With r²SCAN, we obtain for Ag5CuV2O8 in P1 a conventional cell volume of 447.0 Å³, a number of atoms in the cell of 32 and a volume per atom of 13.97 Å³. Calculations on vanadium aluminum carbide in R3m with SCAN yield a conventional cell volume (hexagonal axes, Z = 3) of 141.4 Å³ and a volume per atom of 11.78 Å³. With r2SCAN+rVV10, we obtain for BaAu2InSe4 in I222 a conventional cell volume (16 atoms) of 429.1 Å³. With r2SCAN+U, we obtain for Ag2MgCoF6 in P21/c a conventional cell volume (Z = 2) of 244.8 Å³.